Simulation summary

According to r2SCAN meta-GGA, Hf5Ga2Sb (I4/mcm) has a reflectivity for light of wavelength 450 nm of 41 %, a reflectivity for light of wavelength 550 nm of 45 %, a reflectivity for light of wavelength 633 nm of 47 % and a reflectivity for light of wavelength 650 nm of 47 %.
At the r2SCAN meta-GGA level, perovskite CaNbO3 shows a reflectivity for light of wavelength 450 nm of 5 %, a reflectivity for light of wavelength 550 nm of 3 %, a reflectivity for light of wavelength 633 nm of 43 % and a reflectivity for light of wavelength 650 nm of 49 %.
At the r2SCAN meta-GGA level, Au3CuPd2 (Cmmm) shows a reflectivity for light of wavelength 450 nm of 51 %, a reflectivity for light of wavelength 550 nm of 58 %, a reflectivity for light of wavelength 633 nm of 62 % and a reflectivity for light of wavelength 650 nm of 63 %.
According to r2SCAN meta-GGA, Ni4ZnAl5 (P4/mmm) has a reflectivity for light of wavelength 450 nm of 48 %, a reflectivity for light of wavelength 550 nm of 58 %, a reflectivity for light of wavelength 633 nm of 66 % and a reflectivity for light of wavelength 650 nm of 68 %.
According to r2SCAN meta-GGA, BZn23Zr6 (Fm-3m) has a reflectivity for light of wavelength 450 nm of 51 %, a reflectivity for light of wavelength 550 nm of 56 %, a reflectivity for light of wavelength 633 nm of 57 % and a reflectivity for light of wavelength 650 nm of 57 %.
At the r2SCAN meta-GGA level, Y3PtZn3Si2 (P-62m) shows a reflectivity for light of wavelength 450 nm of 47 %, a reflectivity for light of wavelength 550 nm of 47 %, a reflectivity for light of wavelength 633 nm of 49 % and a reflectivity for light of wavelength 650 nm of 48 %.
At the r2SCAN meta-GGA level, Ca12Cu6In (Im-3) shows a reflectivity for light of wavelength 450 nm of 51 %, a reflectivity for light of wavelength 550 nm of 66 %, a reflectivity for light of wavelength 633 nm of 61 % and a reflectivity for light of wavelength 650 nm of 61 %.
According to r2SCAN meta-GGA, Ca2GaPd2 (Immm) has a reflectivity for light of wavelength 450 nm of 46 %, a reflectivity for light of wavelength 550 nm of 57 %, a reflectivity for light of wavelength 633 nm of 58 % and a reflectivity for light of wavelength 650 nm of 59 %.
According to r2SCAN meta-GGA, Ni4YZn2 (I4/mmm) has a reflectivity for light of wavelength 450 nm of 59 %, a reflectivity for light of wavelength 550 nm of 61 %, a reflectivity for light of wavelength 633 nm of 62 % and a reflectivity for light of wavelength 650 nm of 62 %.
At the r2SCAN meta-GGA level, Mo8NbTa3 (Immm) shows a reflectivity for light of wavelength 450 nm of 60 %, a reflectivity for light of wavelength 550 nm of 55 %, a reflectivity for light of wavelength 633 nm of 57 % and a reflectivity for light of wavelength 650 nm of 58 %.
According to r2SCAN meta-GGA, IrPt3Rh12 (P4/mmm) has a reflectivity for light of wavelength 450 nm of 77 %, a reflectivity for light of wavelength 550 nm of 81 %, a reflectivity for light of wavelength 633 nm of 82 % and a reflectivity for light of wavelength 650 nm of 82 %.
At the r²SCAN+rVV10 level, Pt2Sb3Sr3 (Cmcm) shows a reflectivity for light of wavelength 450 nm of 41 %, a reflectivity for light of wavelength 550 nm of 39 %, a reflectivity for light of wavelength 633 nm of 43 % and a reflectivity for light of wavelength 650 nm of 43 %.